Computed values

Compound & Symmetry & System & Functional & Remark & Result & experiment \\
\hline
cubic LiPt$_{2}$ & Fd$\bar{3}$m, #227 & - & DFT (r2SCAN) & - & imaginary part of the interband dielectric function at 3 eV 9.1; imaginary part of the interband dielectric function at 5 eV 3.7 & - \\
tetragonal Bi$_{2}$ClO$_{4}$Tm & P4/mmm, #123 & - & DFT (r2SCAN) & - & ab-plane hole mass 0.95 m₀; effective hole mass along the crystallographic c axis 1.2 m₀ & - \\
monoclinic BrI$_{2}$La & P2$_{1}$/m, #11 & - & hybrid DFT (HSE06) & doubtful: it includes the strain energy of another functional's geometry & enthalpy of formation -1.99 eV atom⁻¹ & - \\
orthorhombic AlSnY$_{2}$ & Amm2, #38 & - & DFT (r2SCAN) & - & spectral position of the reflectivity minimum 460 nm; dip reflectivity R$_{dip}$ 37 % & - \\
rhombohedral C$_{2}$HfTi & R$\bar{3}$m, #166 & - & DFT (r2SCAN) & - & computed E$_{g}$ 0.00 eV & - \\
cubic Al$_{2}$Ca$_{3}$O$_{12}$Si$_{3}$ & Ia$\bar{3}$d, #230 & - & BLYP & of the electrons alone, at long wavelengths & refractive index (RI) 1.78; birefringence 0.000 & refractive index = 1.734 (grossular, at 589 nm, synthetic) \\
trigonal Ca$_{5}$O$_{15}$Ta$_{4}$ & P$\bar{3}$c1, #165 & - & r²SCAN + spin-orbit coupling & - & spin splitting of the valence band 0.00 meV; valence-band spin-splitting constant 0.00 eV Å; spin-splitting energy ΔE (CB) 0.00 meV; spin-splitting coefficient α$_{CB}$ 0.00 eV Å & - \\
orthorhombic GeRuS & Pmn2$_{1}$, #31 & - & DFT (r2SCAN) & - & shear modulus G 107 GPa; E-modulus 259 GPa; Poisson's ratio σ 0.22; mass density 7.16 g/cm³; bulk modulus (K) 151 GPa; universal anisotropic index 0.37 & - \\
tetragonal CaRh$_{5}$Y$_{4}$ & P4/mmm, #123 & - & DFT (r2SCAN) & metallic, and in good metals electrons carry most of the heat & K/μ 2.74; P-wave velocity V$_{P}$ 4.50 km/s; shear sound velocity 2.23 km/s; average speed of sound 2.50 km/s; Debye temperature T$_{D}$ 275 K; κ$_{min}$ 0.68 W m-1 K-1 & - \\
orthorhombic AgInSe$_{4}$Zn$_{2}$ & Pmn2$_{1}$, #31 & gap: HSE06, wavelength: 1550, thickness: 500 & an independent-particle absorption spectrum (r²SCAN+rVV10, shifted to HSE06's gap) & - & computed absorption onset relative to the band gap 0.08 eV; refractive index at 1550 nm 2.61; birefringence at 1550 nm 0.034 & - \\
Sr2ZnBiSb & Cmc21 & at 600 K & r²SCAN+rVV10 & - & κ$_{L}$ along a in a single 100 nm grain 0.71 W m-1 K-1; b-axis lattice thermal conductivity of a single 100 nm grain 0.44 W m-1 K-1; lattice thermal conductivity along the c axis within a single 100 nm grain 0.49 W m-1 K-1 & - \\
tetragonal Ag$_{3}$Hf & P4/nmm, #129 & (100)-oriented surface, 8.0 Å thin film & DFT (r2SCAN) & - & E$_{vac}$ − E$_{F}$ 3.68 eV & - \\
GaSb/InSb$_{0.0625}$As$_{0.9375}$ heterojunction, (001) orientation, at the in-plane lattice constant of InAs & - & - & HSE06 + spin-orbit coupling & - & band offset CBM(InAs$_{0.9375}$Sb$_{0.0625}$) − CBM(GaSb) -0.900 eV; band offset VBM(GaSb) − VBM(InAs$_{0.9375}$Sb$_{0.0625}$) 0.501 eV; computed bandgap of GaSb 0.610 eV; computed bandgap of InSb0.0625As0.9375 0.212 eV & - \\
BCl3 & P63/m & - & r²SCAN+rVV10 & - & bulk modulus B 8 GPa & - \\
Sc3HfIr12 & P4/mmm & - & DFT (r2SCAN) & - & ρλ along the worst axis 9.19 ×10⁻¹⁶ Ω m² & - \\
hexagonal B$_{6}$SiTi$_{4}$ & P$\bar{6}$m2, #187 & - & DFT (r2SCAN) & - & magnetic moment per atom 0.00 μB/atom & - \\
rhombohedral FeMg$_{2}$NbO$_{6}$ & R3, #146 & - & r²SCAN+U and HSE06 & - & static ε$_{r}$ 20.8 & - \\
triclinic Ag$_{9}$GaS$_{6}$ & P1, #1 & n-type carriers & r²SCAN + spin-orbit coupling & The undoped crystal's own electrons and holes change the coefficient by 10 μV/K or more up to 10¹⁸ per cm³ at 600 K and up to 10¹⁹ at 900 K, and the second set's often at heavier doping and lower temperature too. Those values hang on the gap, and on giving electrons and holes the same relaxation time. r2SCAN usually makes a gap too narrow. HSE06 gives these bands a gap of 0.89 eV & Seebeck coefficient α for a doping density of 1e+18/cm³ at 900 K -190 μV K⁻¹; Seebeck coefficient α for a doping density of 1e+19/cm³ at 900 K -177 μV K⁻¹; Seebeck coefficient α for a doping density of 1e+20/cm³ at 900 K -79 μV K⁻¹ & - \\
monoclinic O$_{6}$Sn$_{5}$ & P2$_{1}$/c, #14 & - & r²SCAN + spin-orbit coupling & - & undoped Seebeck coefficient along the best-conducting direction at 900 K -921 μV K⁻¹; undoped Seebeck coefficient along the second-best conducting direction at 900 K 308 μV K⁻¹; S (undoped, third-best conducting axis, 900 K) 531 μV K⁻¹ & - \\
tetragonal Ag$_{2}$Pd$_{2}$Zn & I4/mmm, #139 & - & PET-OMat-S (machine-learned potential) & - & lowest Γ-point phonon frequency excluding acoustic modes (imaginary reported as negative) 83.77 cm⁻¹ & - \\
orthorhombic CaSiZn$_{3}$ & Imma, #74 & - & DFT (r2SCAN) & - & elastic modulus c$_{11}$ 133 GPa; elastic modulus c$_{12}$ 25.7 GPa; elastic modulus c$_{13}$ 37.9 GPa; elastic modulus c$_{22}$ 136 GPa; elastic modulus c$_{23}$ 47.5 GPa; elastic modulus c$_{33}$ 128 GPa & - \\
cubic Cu$_{3}$In & Fm$\bar{3}$m, #225 & - & PET-MAD-S 1.6 (machine-learned potential) & - & average volume per atom 13.9 A^3/atom & - \\
orthorhombic GePdRh & Pnma, #62 & - & DFT (r2SCAN) & - & real permittivity ε′ at 633 nm 2.1; imaginary part of the relative permittivity at 633 nm 21 & - \\
monoclinic AsF$_{6}$K$_{3}$ & P2$_{1}$/c, #14 & - & DFT (r2SCAN) & - & computed E$_{g}$ 5.07 eV & - \\
tetragonal Cu$_{2}$Ru$_{3}$Ti$_{2}$W & P4mm, #99 & using the Ta$_{2}$Ti$_{2}$WRu$_{3}$ cell parameters & DFT-PBEsol & - & density of electronic states g(E) within roughly 0.2 eV on either side of the Fermi level 0.692 states/eV per atom; G$_{Hill}$ 60.36 GPa; E$_{VRH}$ 151.3 GPa; elastic modulus C$_{11}$ 173.0 GPa; elastic modulus C$_{13}$ 82.75 GPa; elastic modulus C$_{33}$ 136.8 GPa & - \\
monoclinic InPdPt & C2/m, #12 & - & DFT (r2SCAN) & - & principal component of the electric field gradient at the palladium site 4.91 ×10²¹ V/m²; Pd-site field-gradient asymmetry parameter 0.06; magnitude of the Pd quadrupole coupling constant 78.4 MHz; max. NQR freq. (Pd) 23.5 MHz; principal component of the electric field gradient at the indium site 5.72 ×10²¹ V/m²; In-site field-gradient asymmetry parameter 0.01 & - \\
alpha-Al$_{2}$O$_{3}$ & R$\bar{3}$c, #167 & Al-site C next to Al-site Ge (C$_\text{Al}$–Ge$_\text{Al}$) & hybrid DFT (HSE06) & C_Al–Ge_Al(-3) has rearranged away from the named sites; the host may rearrange around C_Al–Ge_Al(-3) & net spin magnetic moment m$_{s}$ at defect charge -3 1 μB & - \\
Mg4Sb2O9 & P-3c1 & (11-22) surface & r²SCAN+rVV10 & - & γ$_{surf}$ 2.16 J/m2 & - \\
tetragonal Ge$_{2}$InNbO$_{8}$ & I$\bar{4}$m2, #119 & - & DFT (r2SCAN) & - & energy above the convex hull 97 meV atom⁻¹; cohesive energy of the solid 5.34 eV atom⁻¹; mass density 5.82 g/cm³ & - \\
orthorhombic GePdS & Pca2$_{1}$, #29 & evaluated at temperature T = 600 K & DFT (r2SCAN) & - & frequency at 50% cumulative lattice thermal conductivity 66 cm⁻¹; frequency at 90% cumulative lattice thermal conductivity 116 cm⁻¹ & - \\
monoclinic Ag$_{2}$Ga$_{2}$S$_{3}$Te & C2, #5 & ε$_{biax}$ = -1.5% in the (010) plane & DFT-PBEsol & - & ΔE vs. the undeformed cell 2.123 meV atom⁻¹; mean in-plane normal stress in the tension-positive convention -0.995 GPa & - \\
tetragonal Cu$_{2}$SnTi & P4/mmm, #123 & - & DFT (r2SCAN) & - & shear modulus G 57.8 GPa; E-modulus 150 GPa; Poisson's ratio σ 0.30; mass density 7.93 g/cm³; bulk modulus (K) 124 GPa; universal anisotropic index 0.50 & - \\